Ti2Ir2SiGe (P-6m2, hexagonal) was studied in RPA@r2SCAN, where its heat of formation equals -0.8 eV per atom.
SnSiO4 (Pnc2, orthorhombic) was studied in RPA@r2SCAN, where its heat of formation equals -2.3 eV per atom.
Within LAK, spinel CdCr2S4 (Fd-3m) is found to have a heat of formation of -1.1 eV per atom.
Within r²SCAN, Mg2CoIn (Cmcm, orthorhombic) is found to have a heat of formation of 0.1 eV per atom.
Within LDA, TlAgCdS2 (P2/c, monoclinic) (remark: doubtful: it includes the strain energy of another functional's geometry) is found to have a heat of formation of -0.3 eV per atom.
WIrO4 (Cmmm, orthorhombic) was studied in TPSS (remark: doubtful: it includes the strain energy of another functional's geometry), where its heat of formation equals -1.3 eV per atom.
YAuGeTe3 (P2_1/m, monoclinic) was studied in r2SCAN+rVV10, where its heat of formation equals -0.6 eV per atom.
CrPt4CuGa2 (P4/mmm, tetragonal) was studied in r²SCAN, where its heat of formation equals -0.5 eV per atom.
Within PET-OMat-S (machine-learned potential), Ba2PbS3 (P-3m1) (P3m1 order with 17% unlike pairs) is found to have a heat of formation of -1.6 eV per atom.
O3-type NaCoO2 was studied in WC (remark: doubtful: it includes the strain energy of another functional's geometry), where its heat of formation equals -1.4 eV per atom.
Within r²SCAN, Cs2As2OF10 (P2_1/m, monoclinic) is found to have a heat of formation of -2.6 eV per atom.
La2Bi4O8BrCl (I4/mmm, tetragonal) was studied in r²SCAN, where its heat of formation equals -2.2 eV per atom.
HfPtZn2 (Cmcm, orthorhombic) was studied in r²SCAN, where its heat of formation equals -0.7 eV per atom.
Bi2MgMnO6 (R3, rhombohedral) was studied in r2SCAN+U, where its heat of formation equals -1.9 eV per atom.
Within BEEF-vdW, half-Heusler GdPdBi is found to have a heat of formation of -0.9 eV per atom.
Within r2SCAN+rVV10, Rb3CeBi2S6 (C2/m, monoclinic) is found to have a heat of formation of -1.3 eV per atom.
Within r²SCAN, Ca4MgAg3 (P4/mmm, tetragonal) is found to have a heat of formation of -0.2 eV per atom.
Within r2SCAN+rVV10, AlSiTe3 (P-31m, trigonal) is found to have a heat of formation of -0.3 eV per atom.
Within r²SCAN, BaMgAg2Au4 (R-3m, rhombohedral) is found to have a heat of formation of -0.4 eV per atom.
Within r²SCAN, RbSrH2F (P4/mmm) is found to have a heat of formation of -1.5 eV per atom.
Within r²SCAN, Sr4MgAg3 (Pmm2, orthorhombic) is found to have a heat of formation of -0.2 eV per atom.
Within r²SCAN, V2O3(SO4)2 (P2_1/c, monoclinic) is found to have a heat of formation of -1.9 eV per atom.
Within r²SCAN, FeCoGa2 (P4/mmm, tetragonal) is found to have a heat of formation of -0.1 eV per atom.
Ni2RhPtGe2 (P4mm, tetragonal) was studied in r²SCAN, where its heat of formation equals -0.4 eV per atom.